r²SCAN run on Na3Sc2NpSe6 [C2/m] finished: net magnetic moment = 0.00 μB per formula unit
rVV10 run on CrGaSe3 [Cmc21] (remark: other calculations of this phase find no net moment) finished: net magnetic moment = 3.0 μB per formula unit